Computed values

- Hf4IrPd (space group #124): r2SCAN Pd quadrupolar coupling constant C_Q (absolute value) 43.0 MHz, highest nuclear quadrupole resonance frequency of palladium 12.9 MHz
- Si2N2O (space group Cmc21), N on O's site next to O on N's site: HSE06 (remark: some electrons of O_N(-3) may be the host's own) pair binding energy for Fermi energy at the conduction band edge (energy released on pairing) -0.70 eV
- Ru2SiTa (space group #123): LDA cell volume per atom 13.6 Å^3/atom
- Ge2RhTi6 (space group #189): r2SCAN N(E_F) 0.58 per eV per atom
- R-niobia (space group #12), O vacancy, Wyckoff site 4i, x = 0.15, y = 0, z = 0.51: DD-RSH-CAM (remark: further charges may be stable) transition level ε(2+/+) measured from the VBM 4.13 eV, transition level ε(2+/+) measured down from the CBM 0.90 eV
- full-Heusler Co2SnZr: r2SCAN rms atomic displacement of cobalt per Cartesian direction at 0 K 0.042 Å, rms atomic displacement of zirconium per Cartesian direction at 0 K 0.033 Å, rms atomic displacement of tin per Cartesian direction at 0 K 0.032 Å
- K2O3W (space group #71): r2SCAN+rVV10 mass density 5.50 g/cm3, energy relative to the most stable decomposition products 181 meV/atom, E_coh per atom 5.07 eV per atom, DOS at E_F 0.15 per eV per atom
- CaCu2Ga (space group R-3m): r2SCAN θ_D from elastic constants 314.6 K
- AuIrSe2 (space group #166), holes: r2SCAN+SOC (remark: The undoped crystal's own electrons and holes change the coefficient by 10 μV/K or more up to 10¹⁸ per cm³ at 600 K and up to 10¹⁹ at 900 K, and the second set's often at heavier doping and lower temperature too. Those values, of which some even have their sign reversed, hang on the gap, and on giving electrons and holes the same relaxation time. r2SCAN usually makes a gap too narrow. HSE06 gives these bands a gap of 1.40 eV) largest ratio of power factor to scattering time at room temperature 16 ×10¹⁰ W/(m K² s), largest ratio of power factor to scattering time at 600 K 32 ×10¹⁰ W/(m K² s), largest ratio of power factor to scattering time at 900 K 49 ×10¹⁰ W/(m K² s)
- SeSi2TeZr2 (space group #99), S-on-Se substitution, doped with 25% sulfur: r2SCAN (remark: doubtful: differences from other cells or methods may come from unequal k-meshes, smearings or other settings) density of states N(E) averaged over approximately E_F ± 0.4 eV 0.167 states/eV per atom
- barium rhenium hydride (space group #194): r2SCAN rms atomic displacement of barium per Cartesian direction at 298 K 0.114 Å, rms atomic displacement of rhenium per Cartesian direction at 298 K 0.099 Å, rms atomic displacement of hydrogen per Cartesian direction at 298 K 0.195 Å
- NiRhY2 (space group #123): r2SCAN average Bader volume of Y 15.1 Å^3, average Bader volume of Ni 22.0 Å^3, average Bader volume of Rh 26.2 Å^3
- rhombohedral barium cerium oxide: r2SCAN mean net atomic charge of Ba from Bader analysis 1.57 e, mean net atomic charge of Ce from Bader analysis 2.32 e, mean net atomic charge of O from Bader analysis -1.30 e
- In2OY4 (space group #139): r2SCAN L* value 73, CIELAB red-green coordinate a* 6, color parameter b* 3, CIELAB chroma C* 6
- NbIrPb (space group F-43m): r2SCAN mass density 13.13 g/cm3, average distance from each atom to its closest neighbor 2.725 Å, a 6.292 Å, average distance from the Pb site to its 4 nearest neighbors 2.725 Å
- CuLa2P2Pt (space group #187): r2SCAN E_f -1.32 eV per atom
- BrHIPu (space group #160): HSE06 calculated smallest valence-to-conduction band separation at the same k-point 3.07 eV
- anhydrous magnesium perchlorate (space group #14): r2SCAN highest infrared-active longitudinal optical mode frequency 1291 cm^-1
- BiInNi6 (space group #123): r2SCAN Fermi-level DOS including spin-orbit effects 0.58 per eV per atom
- zinc tin antimonide(110) (space group #122), Sb-terminated, with ZnSn beneath: r2SCAN+rVV10 surface energy γ 0.66 J m⁻²
- β-gallia, interstitial H paired with a Zn-on-Ga substitution: HSE06 transition level ε(+/0) measured from the VBM 0.66 eV, transition level ε(+/0) measured down from the CBM 3.52 eV
- GaLiSTe (space group #9): r2SCAN shifted to the HSE06 gap refractive index n (λ → ∞) 2.43, electronic contribution to the dielectric constant 5.89, n(589 nm) 2.61, long-wavelength Δn 0.072, birefringence at a wavelength of 589 nm 0.103, Abbe value 9.5
- Ag2AlInSe4 (space group #82): r2SCAN+rVV10 and r2SCAN (remark: signs depend on the cell's orientation) piezoelectric strain tensor component d14 20.4 pC/N, piezoelectric strain tensor component d15 -0.5 pC/N, piezoelectric strain tensor component d31 -1.6 pC/N, piezoelectric strain tensor component d36 7.0 pC/N
- GaAl4As2Sb3 (space group I-4m2), -0.5% biaxial strain in the (001) plane: PBEsol average electron effective mass 0.18 m_e